Computed values

Co-Pd compound CoPd3 (P4/mmm) / EAM (force field) / cell volume 56.66 Å³ / number of formula units Z 1 / volume per atom 14.17 Å³
indium gallium antimonide (InGa4Sb5) (Imm2) / r2SCAN meta-GGA / volume of the conventional unit cell 600.6 Å³ / number of atoms in the cell 20
sodium iron manganese oxide (NaFeMnO4) (Imma) / LAK / volume of the unit cell 314.9 Å³ / number of formula units Z 4
ScNiLiAl (F-43m) / HSE06 hybrid DFT / unit-cell volume 233.7 Å³ / number of formula units Z 4 / volume per atom 14.61 Å³
iron lead silicide (Fe3PbSi2) (P-6m2) / HSE06 hybrid DFT / cell volume 99.73 Å³ / number of atoms in the cell 6
barium cadmium copper phosphide (BaCdCu2P2) (P-3m1) / PET-OMat-S (machine-learned potential) / volume of the conventional unit cell 118.6 Å³ / number of formula units Z 1
Ag2ZnSnTeSe3 (Cm) / r2SCAN+rVV10 / conventional cell volume (Z = 2) 435.2 Å³ / volume per atom 27.20 Å³
SbB5N6 (P3m1) / GGA-PBE / unit-cell volume (12 atoms) 88.46 Å³
ZrGeO3 (R-3) / HSE06+D3 / unit cell volume (hexagonal axes, Z = 6) 453.0 Å³ / volume per atom 15.10 Å³
CsLi2BrCl2 (Cmcm) / r2SCAN+rVV10 / cell volume V (24 atoms) 650.2 Å³
Nb-Rh-Pt compound Nb6RhPt5 (Immm) / r2SCAN meta-GGA / cell volume (24 atoms) 385.2 Å³
ThBe2 (P6/mmm) / r2SCAN+rVV10 / volume of the conventional unit cell (Z = 1) 53.49 Å³
SnGeSe2 (Cm) / GGA-PBE / unit-cell volume 211.2 Å³ / number of atoms in the cell 8
LiF (lithium fluoride) (P63/mmc) / r2SCAN+D3(BJ)-ATM / volume of the unit cell (Z = 2) 36.73 Å³
CaF2 (calcium fluoride) (Pnma) / GGA-PBEsol / volume of the unit cell 146.3 Å³ / number of atoms in the cell 12 / volume per atom 12.19 Å³
Ba-Mg-Ag-Bi compound BaMgAgBi (F-43m) / TM / volume of the unit cell 458.6 Å³ / number of formula units Z 4 / volume per atom 28.66 Å³
Cs2SnP2Se6 (P21/c) / optB88-vdW / unit cell volume (44 atoms) 1460 Å³ / volume per atom 33.18 Å³
LiV3O8 (lithium trivanadate) (P21/m) / rev-vdW-DF2 / unit cell volume (24 atoms) 271.0 Å³
In2AlP3 (Imm2) / PET-OMAD-S (machine-learned potential) / volume of the conventional unit cell (Z = 2) 283.0 Å³
AcP (actinium phosphide) (P63/mmc) / r2SCAN meta-GGA / unit cell volume 500.5 Å³ / number of formula units Z 8 / volume per atom 31.28 Å³
Zr3NiO (Cmcm) / r2SCAN meta-GGA / cell volume V (20 atoms) 320.9 Å³ / volume per atom 16.04 Å³
yttrium zirconium phosphide (Y2ZrP3) (P-3m1) / mBEEF / cell volume V (Z = 1) 127.0 Å³
thallium cerium neptunium selenide (Tl2CeNp2Se6) (C2/m) / r2SCAN+rVV10 / volume of the unit cell 709.3 Å³ / number of formula units Z 2 / volume per atom 32.24 Å³
BaSrTi2O6 (P4mm) / r2SCAN+rVV10 / unit cell volume 123.1 Å³ / number of atoms in the cell 10